With PBEsol, we obtain for D023 zirconium trialuminide (I4/mmm) a conventional cell volume of 272.4 Å³ and a number of atoms in the cell of 16.
Calculations on Ca₅Ag₃ (I4/mcm) with PBE yield a conventional cell volume of 959.4 Å³ and a number of formula units Z of 4.
With r²SCAN, we obtain for SrPdPtSn₂ (P4/nmm) a conventional cell volume (Z = 2) of 232.5 Å³ and a volume per atom of 23.25 Å³.
Calculations on Ga2Al3Sb5 (Imm2) with r²SCAN yield a conventional cell volume (20 atoms) of 585.7 Å³ and a volume per atom of 29.28 Å³.
With PET-OMat-S (machine-learned potential), we obtain for MgZnC (F4̄3m) a conventional cell volume (12 atoms) of 147.9 Å³.
Calculations on IrWO5 (I4mm) with PET-OMat-S (machine-learned potential) yield a conventional cell volume of 255.4 Å³ and a number of formula units Z of 2.
With HSE06, we obtain for A15 elemental chromium a conventional cell volume (8 atoms) of 89.72 Å³.
Calculations on Hf2ZnC (Cmcm) with r²SCAN yield a conventional cell volume of 250.2 Å³, a number of atoms in the cell of 16 and a volume per atom of 15.64 Å³.
Calculations on Ba₃SrTa₂Se₉ (P3̄m1) with r2SCAN+D3(BJ)-ATM yield a conventional cell volume of 461.5 Å³ and a number of atoms in the cell of 15.
With vdW-DF3-opt1, we obtain for Ba₂SrNa (P4mm) a conventional cell volume (Z = 1) of 205.4 Å³.
Calculations on Ag₂GeS₂Te (Cmc2₁) with PBEsol yield a conventional cell volume (24 atoms) of 582.7 Å³.
Calculations on Mg₂HfZr (P4mm) with r²SCAN yield a conventional cell volume of 91.08 Å³ and a number of formula units Z of 1.
With r²SCAN, we obtain for Sm₂US₅ (Pnma) a conventional cell volume (32 atoms) of 714.2 Å³.
With rVV10, we obtain for C₃₀H₁₆N₉ (P1̄) a conventional cell volume of 1225 Å³ and a number of atoms in the cell of 110.
Calculations on GeSi₂O₆ (C2) with rigid-ion Morse (force field) yield a conventional cell volume (Z = 2) of 247.4 Å³.
Calculations on Bi₂VO₅ (Cmc2₁) with r²SCAN yield a conventional cell volume of 468.8 Å³ and a number of atoms in the cell of 32.